Calculated properties

r²SCAN+rVV10 run on hexagonal TlLaSe2 (P63/mmc) finished: electric field gradient (EFG) Vzz at selenium nuclei = 1.68 ×10²¹ V/m², electric field gradient asymmetry η at the selenium nucleus = 0.00
DFT (r2SCAN) run on rhombohedral Sc4Rh2CuZn (R-3m) finished: electric field gradient (EFG) Vzz at rhodium nuclei = 0.09 ×10²¹ V/m², electric field gradient asymmetry η at the rhodium nucleus = 0.00, electric field gradient (EFG) Vzz at copper nuclei = 0.19 ×10²¹ V/m², electric field gradient asymmetry η at the copper nucleus = 0.00, abs(CQ) for Cu = 1.00 MHz, maximum copper nuclear quadrupole resonance (NQR) frequency = 0.501 MHz
DFT (r2SCAN) run on tetragonal TiNbPd (P4/nmm) finished: electric field gradient (EFG) Vzz at titanium nuclei = -0.38 ×10²¹ V/m², electric field gradient asymmetry η at the titanium nucleus = 0.00, abs(CQ) for Ti = 2.24 MHz, maximum titanium nuclear quadrupole resonance (NQR) frequency = 0.480 MHz, electric field gradient (EFG) Vzz at niobium nuclei = 5.30 ×10²¹ V/m², electric field gradient asymmetry η at the niobium nucleus = 0.00
DFT (r2SCAN) run on monoclinic YMg3Pt2 (C2/m) finished: electric field gradient (EFG) Vzz at yttrium nuclei = 9.86 ×10²¹ V/m², electric field gradient asymmetry η at the yttrium nucleus = 0.18
r²SCAN+rVV10 run on hexagonal Na3Bi (P63/mmc) finished: electric field gradient (EFG) Vzz at bismuth nuclei = 5.90 ×10²¹ V/m², electric field gradient asymmetry η at the bismuth nucleus = 0.00, abs(CQ) for Bi = 60.3 MHz, maximum bismuth nuclear quadrupole resonance (NQR) frequency = 10.0 MHz
r²SCAN+rVV10 run on rhombohedral LuAg3Cl6 (R-3) finished: electric field gradient (EFG) Vzz at lutetium nuclei = -0.27 ×10²¹ V/m², electric field gradient asymmetry η at the lutetium nucleus = 0.00, abs(CQ) for Lu = 22.8 MHz, maximum lutetium nuclear quadrupole resonance (NQR) frequency = 4.89 MHz, electric field gradient (EFG) Vzz at chlorine nuclei = 4.46 ×10²¹ V/m², electric field gradient asymmetry η at the chlorine nucleus = 0.96
DFT (r2SCAN) run on FeCoIr6 (P4/mmm) finished: electric field gradient (EFG) Vzz at iron nuclei = -0.69 ×10²¹ V/m², electric field gradient asymmetry η at the iron nucleus = 0.00, electric field gradient (EFG) Vzz at cobalt nuclei = -1.98 ×10²¹ V/m², electric field gradient asymmetry η at the cobalt nucleus = 0.00, abs(CQ) for Co = 20.1 MHz, maximum cobalt nuclear quadrupole resonance (NQR) frequency = 4.31 MHz
r²SCAN+rVV10 run on trigonal PtRh2Te6 (P-31m) finished: electric field gradient (EFG) Vzz at rhodium nuclei = 3.06 ×10²¹ V/m², electric field gradient asymmetry η at the rhodium nucleus = 0.00, electric field gradient (EFG) Vzz at tellurium nuclei = 14.4 ×10²¹ V/m², electric field gradient asymmetry η at the tellurium nucleus = 0.56
r²SCAN+rVV10 run on monoclinic Tl3ThCl7 (Cm) finished: electric field gradient (EFG) Vzz at thorium nuclei = 7.17 ×10²¹ V/m², electric field gradient asymmetry η at the thorium nucleus = 0.71, abs(CQ) for Th = 539 MHz, maximum thorium nuclear quadrupole resonance (NQR) frequency = 150 MHz
r²SCAN+rVV10 run on rhombohedral BaB2H6 (R3m) finished: electric field gradient (EFG) Vzz at barium nuclei = 8.30 ×10²¹ V/m², electric field gradient asymmetry η at the barium nucleus = 0.00, abs(CQ) for Ba = 47.4 MHz, maximum barium nuclear quadrupole resonance (NQR) frequency = 23.7 MHz
r²SCAN+rVV10 run on orthorhombic KZnNpSe3 (Cmcm) finished: electric field gradient (EFG) Vzz at potassium nuclei = -0.30 ×10²¹ V/m², electric field gradient asymmetry η at the potassium nucleus = 0.24, abs(CQ) for K = 0.439 MHz, maximum potassium nuclear quadrupole resonance (NQR) frequency = 0.221 MHz, electric field gradient (EFG) Vzz at zinc nuclei = -4.11 ×10²¹ V/m², electric field gradient asymmetry η at the zinc nucleus = 0.35
DFT (r2SCAN) run on PuZrB4 (P6/mmm) finished: electric field gradient (EFG) Vzz at zirconium nuclei = 3.11 ×10²¹ V/m², electric field gradient asymmetry η at the zirconium nucleus = 0.14, abs(CQ) for Zr = 13.2 MHz, maximum zirconium nuclear quadrupole resonance (NQR) frequency = 3.95 MHz, electric field gradient (EFG) Vzz at boron nuclei = 0.29 ×10²¹ V/m², electric field gradient asymmetry η at the boron nucleus = 0.20
DFT (r2SCAN) run on tetragonal ScRu2Si (P4/mmm) finished: electric field gradient (EFG) Vzz at scandium nuclei = 0.66 ×10²¹ V/m², electric field gradient asymmetry η at the scandium nucleus = 0.00, abs(CQ) for Sc = 3.50 MHz, maximum scandium nuclear quadrupole resonance (NQR) frequency = 0.750 MHz, electric field gradient (EFG) Vzz at ruthenium nuclei = -4.88 ×10²¹ V/m², electric field gradient asymmetry η at the ruthenium nucleus = 0.11
r²SCAN+rVV10 run on RbSnCl2F (P21/m) finished: electric field gradient (EFG) Vzz at rubidium nuclei = 1.19 ×10²¹ V/m², electric field gradient asymmetry η at the rubidium nucleus = 0.92, abs(CQ) for Rb = 3.84 MHz, maximum rubidium nuclear quadrupole resonance (NQR) frequency = 2.17 MHz, electric field gradient (EFG) Vzz at tin nuclei = -19.3 ×10²¹ V/m², electric field gradient asymmetry η at the tin nucleus = 0.18
r²SCAN+U+rVV10 run on Fe3IBr7 (P1) finished: electric field gradient (EFG) Vzz at iodine nuclei = -24.5 ×10²¹ V/m², electric field gradient asymmetry η at the iodine nucleus = 0.19, abs(CQ) for I = 407 MHz, maximum iodine nuclear quadrupole resonance (NQR) frequency = 121 MHz
r²SCAN+rVV10 run on tetragonal CaAl2Te4 (P4/nbm) finished: electric field gradient (EFG) Vzz at calcium nuclei = 0.76 ×10²¹ V/m², electric field gradient asymmetry η at the calcium nucleus = 0.00, abs(CQ) for Ca = 0.753 MHz, maximum calcium nuclear quadrupole resonance (NQR) frequency = 0.161 MHz, electric field gradient (EFG) Vzz at tellurium nuclei = -22.6 ×10²¹ V/m², electric field gradient asymmetry η at the tellurium nucleus = 0.53
DFT (r2SCAN) run on tetragonal YMnRuC2 (I-4m2) finished: electric field gradient (EFG) Vzz at ruthenium nuclei = 5.20 ×10²¹ V/m², electric field gradient asymmetry η at the ruthenium nucleus = 0.00, abs(CQ) for Ru = 57.8 MHz, maximum ruthenium nuclear quadrupole resonance (NQR) frequency = 17.3 MHz, electric field gradient (EFG) Vzz at carbon nuclei = 0.62 ×10²¹ V/m², electric field gradient asymmetry η at the carbon nucleus = 0.67
r²SCAN+rVV10 run on orthorhombic Ba2InBi2 (Cmc21) finished: electric field gradient (EFG) Vzz at indium nuclei = 4.64 ×10²¹ V/m², electric field gradient asymmetry η at the indium nucleus = 0.23, abs(CQ) for In = 86.6 MHz, maximum indium nuclear quadrupole resonance (NQR) frequency = 14.4 MHz
DFT (r2SCAN) run on orthorhombic Na4Zn2GeSi (Amm2) finished: electric field gradient (EFG) Vzz at zinc nuclei = -13.8 ×10²¹ V/m², electric field gradient asymmetry η at the zinc nucleus = 0.03, abs(CQ) for Zn = 40.7 MHz, maximum zinc nuclear quadrupole resonance (NQR) frequency = 12.2 MHz, electric field gradient (EFG) Vzz at germanium nuclei = -1.23 ×10²¹ V/m², electric field gradient asymmetry η at the germanium nucleus = 0.10
DFT (r2SCAN) run on hexagonal Ta4ZnC3 (P63/mmc) finished: electric field gradient (EFG) Vzz at zinc nuclei = -6.73 ×10²¹ V/m², electric field gradient asymmetry η at the zinc nucleus = 0.00, abs(CQ) for Zn = 19.8 MHz, maximum zinc nuclear quadrupole resonance (NQR) frequency = 5.95 MHz
r²SCAN+rVV10 run on rhombohedral CaLa3Y3Se8 (R-3m) finished: electric field gradient (EFG) Vzz at calcium nuclei = 0.18 ×10²¹ V/m², electric field gradient asymmetry η at the calcium nucleus = 0.00, abs(CQ) for Ca = 0.177 MHz, maximum calcium nuclear quadrupole resonance (NQR) frequency = 0.038 MHz, electric field gradient (EFG) Vzz at lanthanum nuclei = -1.70 ×10²¹ V/m², electric field gradient asymmetry η at the lanthanum nucleus = 0.76
DFT (r2SCAN) run on cubic Ag3Ga8 (Pm-3m) finished: electric field gradient (EFG) Vzz at silver nuclei = 4.21 ×10²¹ V/m², electric field gradient asymmetry η at the silver nucleus = 0.00, electric field gradient (EFG) Vzz at gallium nuclei = 2.67 ×10²¹ V/m², electric field gradient asymmetry η at the gallium nucleus = 0.00, abs(CQ) for Ga = 11.0 MHz, maximum gallium nuclear quadrupole resonance (NQR) frequency = 5.51 MHz
DFT (r2SCAN) run on cubic ScZrF6 (Fm-3m) finished: electric field gradient (EFG) Vzz at scandium nuclei = 0.00 ×10²¹ V/m², electric field gradient (EFG) Vzz at zirconium nuclei = 0.00 ×10²¹ V/m², electric field gradient (EFG) Vzz at fluorine nuclei = 5.39 ×10²¹ V/m², electric field gradient asymmetry η at the fluorine nucleus = 0.00
DFT (r2SCAN) run on orthorhombic Y3MgRhIr2Sn2 (Amm2) finished: electric field gradient (EFG) Vzz at magnesium nuclei = -0.81 ×10²¹ V/m², electric field gradient asymmetry η at the magnesium nucleus = 0.02, abs(CQ) for Mg = 3.91 MHz, maximum magnesium nuclear quadrupole resonance (NQR) frequency = 1.17 MHz, electric field gradient (EFG) Vzz at rhodium nuclei = -3.20 ×10²¹ V/m², electric field gradient asymmetry η at the rhodium nucleus = 0.56